r2SCAN shifted to the HSE06 gap + SOC run on NpMg2LiO6 (R3) finished: refractive index n (λ → ∞) = 2.05, clamped-ion dielectric permittivity ε(∞) = 4.20, 589 nm refractive index = 2.14, Δn (long-wavelength limit) = 0.034, optical birefringence at 589 nm = 0.052, Abbe number (νd) = 11
optB88-vdW run on 3R-NbS2 (R3m), +1% biaxial strain in the (0001) plane, other dimensions held finished: lowest optical phonon frequency at Γ (imaginary shown as negative) = 201.1 cm⁻¹
r2SCAN meta-GGA run on Ir2SmB2 (Fddd) finished: reflectance trough wavelength = 680 nm, reflectance at the dip minimum = 35 %
r2SCAN+rVV10 run on ordered Mg0.5Zn0.5Te (P-4m2) finished: bulk elastic modulus = 45 GPa
r2SCAN meta-GGA run on ScZrZn6 (P-6m2) finished: D(E) averaged from about 0.2 eV below to about 0.2 eV above EF = 0.372 states/eV per atom
r2SCAN meta-GGA run on ordered In0.5Al0.5As0.25Sb0.75 (Pm), substitutional Sn impurity at the In site (next to 4 Sb), on 1 of 8 sublattice sites finished: calculated width of the largest electronic gap close to EF = 0.208 eV, calculated E_LUMO − E_HOMO = 0.000 eV
r2SCAN meta-GGA run on WNbBa2N5 (Cmc21), for T = 300 K finished: upper cut-off frequency enclosing 50% of the integrated spectral thermal conductivity κ(ω) = 54 cm⁻¹, upper cut-off frequency enclosing 90% of the integrated spectral thermal conductivity κ(ω) = 149 cm⁻¹
r2SCAN meta-GGA run on InCaF3 (R3m) finished: max. thickness-shear k² = 31.8 %, maximum e31,f = 1.10 C m⁻², maximum energy harvesting figure of merit = 9.8 GPa
r2SCAN+U run on Ga2BeO4 (Pnma) finished: density = 5.59 g/cm3, energy above the convex hull of competing phases = 7 meV per atom
r2SCAN+U run on Cu3As4O6F6 (I23) finished: average QTAIM atomic volume of Cu = 8.6 Å³, average QTAIM atomic volume of As = 16.5 Å³, average QTAIM atomic volume of O = 13.3 Å³, average QTAIM atomic volume of F = 14.2 Å³
r2SCAN+rVV10 run on InRaP (Pnma) finished: αs (opaque sample) = 61 %, visible light transmission (VLT) through a 10 nm film = 30 %, width of the photon-energy range with hyperbolic dispersion = 0.00 eV, average interband ε₂ between 800 and 2500 nm = 7.1
r2SCAN+rVV10 run on TaFe2Te3 (P21/m) finished: DOS at the Fermi level = 0.20 per eV per atom